DFT results

Calculations on LiCoS2 (P-3m1) (temperature: 300, bands: hse06, carriers: holes, doping: 19) with strained cells' stresses (r2SCAN) yield a longitudinal elastic stiffness given to AMSET of 153 GPa.
Calculations on rhombohedral Li$_2$Mg$_2$Se$_3$ (R$\bar{3}$m) (temperature: 300, bands: hse06, carriers: holes, doping: 19) with strained cells' stresses (r2SCAN+rVV10) yield a longitudinal elastic stiffness given to AMSET of 102 GPa.
With strained cells' stresses (r2SCAN), we obtain for GeAs2-type SiP$_2$ (temperature: 300, bands: hse06, carriers: holes, doping: 19) a longitudinal elastic stiffness given to AMSET of 38 GPa.
Calculations on rhombohedral LiHoS$_2$ (R$\bar{3}$m) (temperature: 300, carriers: holes, doping: 19) with strained cells' stresses (PBEsol) yield a longitudinal elastic stiffness given to AMSET of 98 GPa.
Calculations on orthorhombic Cs$_2$AuBi (Cmcm) (temperature: 600, carriers: electrons, doping: 19) with strained cells' stresses (r2SCAN+rVV10) yield a longitudinal elastic stiffness given to AMSET of 20 GPa.
With strained cells' stresses (r2SCAN), we obtain for hexagonal LaH$_3$ (P6$_3$cm) (temperature: 300, bands: hse06, carriers: holes, doping: 19) a longitudinal elastic stiffness given to AMSET of 114 GPa.
Calculations on rhombohedral Pb$_2$InTaO$_6$ (R3) (temperature: 300, bands: hse06, carriers: holes, doping: 19) with strained cells' stresses (r2SCAN) yield a longitudinal elastic stiffness given to AMSET of 189 GPa.